We ran MACE-MPA-0+D3(BJ) (machine-learned potential) on ordered ZnGe0.25Si0.75Sb2 in P-4, No. 81 and found that its cell volume (16 atoms) is 440.3 Å³.
When ZrO2 in Pbcn, No. 60 is calculated with N12, the volume of the unit cell is 146.1 Å³, the number of formula units Z is 4 and the volume per atom is 12.18 Å³.
We ran r2SCAN+rVV10 on Sc6Nb2C5 in R-3m, No. 166 and found that its volume of the conventional unit cell (hexagonal axes, Z = 3) is 589.3 Å³ and its volume per atom is 15.11 Å³.
When LaNi2Ga in P63/mmc, No. 194 is calculated with DFT-HSE06, the unit cell volume (Z = 2) is 145.2 Å³ and the volume per atom is 18.15 Å³.